{"compound": "PdB2S4O16", "space_group": "P-1", "method": "r²SCAN+rVV10", "E_form [eV per atom]": -1.50}
{"compound": "Sc2Te", "space_group": "Immm", "method": "DFT-r2SCAN", "unscreened plasma frequency [eV]": 2.12, "root-mean-square Fermi velocity [×10⁵ m/s]": 2.74, "bulk resistivity × electron mean free path [×10⁻¹⁶ Ω m²]": 32.0, "smallest principal plasma frequency [eV]": 1.64, "largest intraband plasma frequency [eV]": 2.66, "ρλ along the most favorable axis [×10⁻¹⁶ Ω m²]": 20.1}